DFT results

## LuFeSi in P4/nmm, No. 129
GAM results
near-Fermi-level density of states (DOS, window half-width ≈ 0.2 eV): 0.915 states/eV per atom

## cubic vacancy-ordered double perovskite rubidium hexaiodotellurate
r²SCAN+rVV10 results
formation energy: -0.88 eV per atom